Calculated properties

1. LaNi2Zn intermetallic (R-3m, No. 166): r2SCAN meta-GGA net magnetic moment 0.00 μB/formula unit
2. beta-NaFeO2-type LiGaS2: r2SCAN meta-GGA M_tot per f.u. 0.00 μB
3. Li2Ba4Bi3 (I4/mmm): r2SCAN meta-GGA total spin moment 0.27 μB/formula unit
4. magnesium tungsten nitride Mg3W7N12 (R-3, No. 148): r2SCAN meta-GGA net moment 0.00 μB/formula unit